First-principles data

Q: What does PBEsol give for tetragonal CeOBiS$_{2}$ (space group P4/nmm, tetragonal)?
A: The unit cell volume is 209.5 Å³ and the number of atoms in the cell is 10.